{"compound": "delafossite CoPdO2", "space_group": "R-3m, no. 166", "method": "HSE06+D3", "cell volume V (hexagonal axes, Z = 3) [Å³]": 119.2, "volume per atom [Å³]": 9.930}
{"compound": "CuZn2GaTe4", "space_group": "I-42m, no. 121", "method": "r²SCAN+rVV10", "unit-cell volume (16 atoms) [Å³]": 440.0}
{"compound": "zircon-type PrCrO4", "method": "r²SCAN+U", "unit cell volume [Å³]": 352.3, "number of formula units Z": 4, "volume per atom [Å³]": 14.68}
{"compound": "Zr4N2SbS", "space_group": "P-6m2, no. 187", "method": "r²SCAN-L", "unit cell volume (8 atoms) [Å³]": 130.2, "volume per atom [Å³]": 16.27}
{"compound": "TiPtAl2", "space_group": "P3m1", "method": "PBEsol", "cell volume V [Å³]": 62.02, "number of formula units Z": 1}
{"compound": "SrInO6I", "space_group": "P312, no. 149", "method": "r2SCAN", "conventional cell volume [Å³]": 133.3, "number of atoms in the cell": 9, "volume per atom [Å³]": 14.82}
{"compound": "LiMgPtSb", "space_group": "F-43m, no. 216", "method": "PBEsol", "cell volume V (16 atoms) [Å³]": 269.5}
{"compound": "CaMnNH", "space_group": "P2_1/m, no. 11", "method": "r2SCAN", "cell volume (Z = 2) [Å³]": 106.6, "volume per atom [Å³]": 13.33}
{"compound": "CsAsCl4", "space_group": "Cmmm, no. 65", "method": "PBEsol", "unit cell volume [Å³]": 408.6, "number of atoms in the cell": 12}
{"compound": "NbIr2Co", "space_group": "P4/mmm, no. 123", "method": "SevenNet-0 (machine-learned potential)", "unit cell volume (Z = 1) [Å³]": 56.96}
{"compound": "orthorhombic MnNiGe", "method": "PBE", "cell volume (Z = 4) [Å³]": 156.8}
{"compound": "ordered Cd0.25Hg0.75S0.625Se0.375", "space_group": "P3m1, no. 156", "method": "Stillinger-Weber (force field)", "volume of the unit cell [Å³]": 417.7, "number of atoms in the cell": 16, "volume per atom [Å³]": 26.11}